DFT results

When trigonal Bi2Cl3Cs3I6 (P-3m1, trigonal) is calculated with BLYP (remark: it relaxed far from the starting structure), the ΔEf is -1.17 eV/atom.
When HfTiN2O (I4mm) is calculated with r2SCAN+rVV10, the ΔEf is -2.36 eV/atom.
When trigonal ordered Mg0.25Hg0.125Zn0.625Se (P3m1, trigonal) is calculated with PET-OMat-S+D3(BJ) (machine-learned potential), the ΔEf is -0.72 eV/atom.
We ran r2SCAN+U on cubic AmBa2CrO6 (Fm-3m, cubic) and found that its ΔEf is -2.89 eV/atom.
We ran r2SCAN on cubic GaMg6O8 (Fm-3m, cubic) and found that its ΔEf is -2.63 eV/atom.
We ran PBEsol on tetragonal AgInIrMg (P-42m, tetragonal) and found that its ΔEf is -0.20 eV/atom.
We ran N12 on rhombohedral As3Ga4InN2 (R3m, rhombohedral) (remark: doubtful: it includes the strain energy of another functional's geometry) and found that its ΔEf is 0.06 eV/atom.
When SrBi2Nb2O9 (Cmc21) is calculated with r2SCAN, the ΔEf is -2.50 eV/atom.
We ran r2SCAN on delafossite silver chromium dioxide and found that its ΔEf is -1.67 eV/atom.
We ran r2SCAN on orthorhombic Ga3Zr2 (Fdd2, orthorhombic) and found that its ΔEf is -0.69 eV/atom.
When trigonal CuPtZn (P3m1, trigonal) is calculated with r2SCAN, the ΔEf is -0.35 eV/atom.
When cubic Al6O12PoSr4 (I-43m, cubic) is calculated with r2SCAN, the ΔEf is -3.21 eV/atom.
When orthorhombic zinc tantalate (ZnTa2O6) (Imm2, orthorhombic) is calculated with PBEsol, the ΔEf is -2.55 eV/atom.
When PNO2Br6 (C2/m) is calculated with LDA, the ΔEf is -0.40 eV/atom.
We ran LAK on tetragonal N2OZr2 (I4/mmm, tetragonal) and found that its ΔEf is -2.41 eV/atom.
In experiments on PrBi (Fm-3m), the formation enthalpy is -47.8 kcal/mol (NaCl type). When cubic praseodymium monobismuthide (PrBi) (Fm-3m, cubic) is calculated with r2SCAN+rVV10, the ΔEf is -1.22 eV/atom.